Simulation summary

- AlB2-type YB2 (space group P6/mmm), O_B defect, 1 out of 16: DFT-PBEsol density of states N(E) averaged over approximately E_F ± 0.4 eV 0.277 states/eV per atom
- YMgAl4 (space group Immm): DFT-r2SCAN partial DOS of Y 4d states at E_F per eV and Y atom 0.80, partial DOS of Al 3p states at E_F per eV and Al atom 0.24